According to r2SCAN meta-GGA, Heusler Ru2MnGe has a lattice vibrational entropy at 50 K of 5.6 J/(mol K), a lattice vibrational entropy at 100 K of 30.0 J/(mol K), a lattice vibrational entropy at 200 K of 79.6 J/(mol K), a lattice vibrational entropy at 298 K of 115.2 J/(mol K), a lattice vibrational entropy at 600 K of 182.0 J/(mol K) and a lattice vibrational entropy at 1000 K of 232.4 J/(mol K).

According to PBEsol+DMFT, Ti2PtPdGa2 [P-6m2] has a coefficient of the T-linear term in the electronic heat capacity of 11.112 mJ/(mol K²).